DFT results

IrAs3 [Im-3], electrons by r2SCAN with spin–orbit coupling (remark: The undoped crystal's own electrons and holes change the coefficient by 10 μV/K or more up to 10¹⁹ per cm³ at 600 K and up to 10¹⁹ at 900 K, and the second set's often at heavier doping and lower temperature too. Those values, of which some even have their sign reversed, hang on the gap, and on giving electrons and holes the same relaxation time. r2SCAN usually makes a gap too narrow. HSE06 gives these bands a gap of 0.78 eV) -> highest power factor over relaxation time (300 K) 22 ×10¹⁰ W/(m K² s), highest power factor over relaxation time (600 K) 49 ×10¹⁰ W/(m K² s), highest power factor over relaxation time (900 K) 68 ×10¹⁰ W/(m K² s)
BaNiC2 [Amm2], electrons by HSE06 with spin–orbit coupling -> highest power factor over relaxation time (300 K) 22 ×10¹⁰ W/(m K² s), highest power factor over relaxation time (600 K) 52 ×10¹⁰ W/(m K² s), highest power factor over relaxation time (900 K) 83 ×10¹⁰ W/(m K² s)
GaGeF5 [Immm], holes by HSE06 with spin–orbit coupling -> highest power factor over relaxation time (300 K) 16 ×10¹⁰ W/(m K² s), highest power factor over relaxation time (600 K) 31 ×10¹⁰ W/(m K² s), highest power factor over relaxation time (900 K) 41 ×10¹⁰ W/(m K² s)
CdAl4As4S [R3m], holes by r2SCAN with spin–orbit coupling -> highest power factor over relaxation time (with a coefficient of at least 100 microvolt per K, 300 K) 2.5 ×10¹⁰ W/(m K² s), highest power factor over relaxation time (with a coefficient of at least 100 microvolt per K, 600 K) 13 ×10¹⁰ W/(m K² s)
CdC5ONH5Cl2 [C2/c], electrons by r2SCAN with spin–orbit coupling -> highest power factor over relaxation time (300 K) 8.2 ×10¹⁰ W/(m K² s), highest power factor over relaxation time (600 K) 11 ×10¹⁰ W/(m K² s), highest power factor over relaxation time (900 K) 10 ×10¹⁰ W/(m K² s)
Ba3In2WO9 [P-3m1], holes by r2SCAN with spin–orbit coupling -> highest power factor over relaxation time (300 K) 20 ×10¹⁰ W/(m K² s), highest power factor over relaxation time (600 K) 35 ×10¹⁰ W/(m K² s), highest power factor over relaxation time (900 K) 41 ×10¹⁰ W/(m K² s)
AuTe2Cl [Cmcm], holes by r2SCAN with spin–orbit coupling (remark: The undoped crystal's own electrons and holes change the coefficient by 10 μV/K or more up to 10²⁰ per cm³ at 300 K, up to 10²⁰ at 600 K and up to 10²⁰ at 900 K, and the second set's often at heavier doping and lower temperature too. Those values, of which some even have their sign reversed, hang on the overlap, and on giving electrons and holes the same relaxation time. r2SCAN can close a real gap. HSE06 gives these bands no gap) -> highest power factor over relaxation time (600 K) 7.3 ×10¹⁰ W/(m K² s), highest power factor over relaxation time (900 K) 14 ×10¹⁰ W/(m K² s)
SiO2 [R-3], electrons by r2SCAN with spin–orbit coupling -> highest power factor over relaxation time (300 K) 3.3 ×10¹⁰ W/(m K² s), highest power factor over relaxation time (600 K) 9.3 ×10¹⁰ W/(m K² s), highest power factor over relaxation time (900 K) 16 ×10¹⁰ W/(m K² s)
ordered MgSe0.5S0.5 [P-4m2], electrons by HSE06 with spin–orbit coupling -> highest power factor over relaxation time (with a coefficient of at least 100 microvolt per K, 300 K) 2.1 ×10¹⁰ W/(m K² s), highest power factor over relaxation time (with a coefficient of at least 100 microvolt per K, 600 K) 5.8 ×10¹⁰ W/(m K² s), highest power factor over relaxation time (with a coefficient of at least 100 microvolt per K, 900 K) 13 ×10¹⁰ W/(m K² s)
beta′-As2Te3, electrons by r2SCAN with spin–orbit coupling (remark: The undoped crystal's own electrons and holes change the coefficient by 10 μV/K or more up to 10¹⁹ per cm³ at 600 K and up to 10²⁰ at 900 K, and the second set's often at heavier doping and lower temperature too. Those values hang on the gap, and on giving electrons and holes the same relaxation time. r2SCAN usually makes a gap too narrow. In the DFT code and without spin-orbit coupling, HSE06 gives these bands a gap of 0.62 eV) -> highest power factor over relaxation time (with a coefficient of at least 100 microvolt per K, 300 K) 10 ×10¹⁰ W/(m K² s)
Sr2Ti7O16 [R-3], holes by r2SCAN with spin–orbit coupling -> highest power factor over relaxation time (300 K) 16 ×10¹⁰ W/(m K² s), highest power factor over relaxation time (600 K) 28 ×10¹⁰ W/(m K² s), highest power factor over relaxation time (900 K) 31 ×10¹⁰ W/(m K² s)
BeP2 [P41212], holes by r2SCAN with spin–orbit coupling -> highest power factor over relaxation time (300 K) 9.6 ×10¹⁰ W/(m K² s), highest power factor over relaxation time (600 K) 24 ×10¹⁰ W/(m K² s), highest power factor over relaxation time (900 K) 40 ×10¹⁰ W/(m K² s)
RbNa2BO3 [Pmmn], holes by HSE06 with spin–orbit coupling -> highest power factor over relaxation time (300 K) 9.7 ×10¹⁰ W/(m K² s), highest power factor over relaxation time (600 K) 21 ×10¹⁰ W/(m K² s), highest power factor over relaxation time (900 K) 25 ×10¹⁰ W/(m K² s)
Ba3Rh(CN)3 [P63/m], holes by HSE06 with spin–orbit coupling -> highest power factor over relaxation time (300 K) 18 ×10¹⁰ W/(m K² s), highest power factor over relaxation time (600 K) 27 ×10¹⁰ W/(m K² s), highest power factor over relaxation time (900 K) 31 ×10¹⁰ W/(m K² s)
YCu2ScTe4 [P2/m], electrons by r2SCAN with spin–orbit coupling (remark: The undoped crystal's own electrons and holes change the coefficient by 10 μV/K or more up to 10¹⁸ per cm³ at 300 K, up to 10¹⁹ at 600 K and up to 10²⁰ at 900 K, and the second set's often at heavier doping and lower temperature too. Those values, of which some even have their sign reversed, hang on the gap, and on giving electrons and holes the same relaxation time. r2SCAN usually makes a gap too narrow. HSE06 gives these bands a gap of 0.49 eV) -> highest power factor over relaxation time (with a coefficient of at least 100 microvolt per K, 300 K) 2.6 ×10¹⁰ W/(m K² s)
Ba2SrUO6 [P21/c], holes by HSE06 with spin–orbit coupling -> highest power factor over relaxation time (300 K) 16 ×10¹⁰ W/(m K² s), highest power factor over relaxation time (600 K) 20 ×10¹⁰ W/(m K² s), highest power factor over relaxation time (900 K) 19 ×10¹⁰ W/(m K² s)
Ba3SrSb2O9 [P-1], holes by HSE06 with spin–orbit coupling (remark: The holes are so heavy that they may hop rather than move in bands, which the calculation assumes) -> highest power factor over relaxation time (300 K) 5.7 ×10¹⁰ W/(m K² s)
BaPt2P3 [P21/c], holes by HSE06 with spin–orbit coupling -> highest power factor over relaxation time (300 K) 11 ×10¹⁰ W/(m K² s), highest power factor over relaxation time (600 K) 26 ×10¹⁰ W/(m K² s), highest power factor over relaxation time (900 K) 34 ×10¹⁰ W/(m K² s)
Sr3Ag2Sc2O5S2 [I4/mmm], electrons by r2SCAN with spin–orbit coupling -> highest power factor over relaxation time (300 K) 2.9 ×10¹⁰ W/(m K² s), highest power factor over relaxation time (600 K) 6.6 ×10¹⁰ W/(m K² s), highest power factor over relaxation time (900 K) 9.7 ×10¹⁰ W/(m K² s)
AlSb [F-43m], electrons by HSE06 with spin–orbit coupling -> highest power factor over relaxation time (300 K) 22 ×10¹⁰ W/(m K² s), highest power factor over relaxation time (600 K) 77 ×10¹⁰ W/(m K² s), highest power factor over relaxation time (900 K) 150 ×10¹⁰ W/(m K² s)
Y3Si6N11 [P4bm], electrons by r2SCAN with spin–orbit coupling -> highest power factor over relaxation time (300 K) 9.8 ×10¹⁰ W/(m K² s), highest power factor over relaxation time (600 K) 13 ×10¹⁰ W/(m K² s), highest power factor over relaxation time (900 K) 13 ×10¹⁰ W/(m K² s)
Rh2UO6 [P42/mnm], electrons by r2SCAN with spin–orbit coupling (remark: The undoped crystal's own electrons and holes change the coefficient by 10 μV/K or more up to 10¹⁸ per cm³ at 300 K, up to 10²⁰ at 600 K and up to 10²¹ at 900 K, and the second set's often at heavier doping and lower temperature too. Those values, of which some even have their sign reversed, hang on the gap, and on giving electrons and holes the same relaxation time. r2SCAN usually makes a gap too narrow. HSE06 gives these bands a gap of 1.96 eV; The electrons are so heavy that they may hop rather than move in bands, which the calculation assumes) -> highest power factor over relaxation time (300 K) 5.5 ×10¹⁰ W/(m K² s), highest power factor over relaxation time (600 K) 3.5 ×10¹⁰ W/(m K² s), highest power factor over relaxation time (900 K) 0.22 ×10¹⁰ W/(m K² s)
SbN2F5 [Immm], electrons by HSE06 with spin–orbit coupling -> highest power factor over relaxation time (300 K) 5.2 ×10¹⁰ W/(m K² s), highest power factor over relaxation time (600 K) 14 ×10¹⁰ W/(m K² s), highest power factor over relaxation time (900 K) 24 ×10¹⁰ W/(m K² s)
ZnGeN2 [I-42d], electrons by r2SCAN with spin–orbit coupling -> highest power factor over relaxation time (300 K) 1.8 ×10¹⁰ W/(m K² s), highest power factor over relaxation time (600 K) 4.8 ×10¹⁰ W/(m K² s), highest power factor over relaxation time (900 K) 8.7 ×10¹⁰ W/(m K² s)